* LaAlCO (P4/nmm): DFT-r2SCAN electronic permittivity by r2SCAN 7.34
* CsHgCl3 (No. 123): DFT-HSE06 computed least direct gap 3.78 eV, density 4.62 g/cm³
* Ru2RhAl3 (No. 164): DFT-PBE computed band gap 0.00 eV
* Cs2AuBi (No. 63): DFT-PBE volume 46.5 Å³/atom
* Rb4MgI6 (No. 229): DFT-HSE06 computed least direct gap 4.55 eV
* BaZrF6 (No. 148): DFT-PBE density 4.43 g/cm³, energy above competing phases 26 meV/atom, cohesive energy 5.70 eV/atom
* beta-NiZn (Pm-3m): DFT-r2SCAN computed band gap 0.00 eV
* LiMn3O6 (No. 8): DFT-r2SCAN computed least direct gap 1.13 eV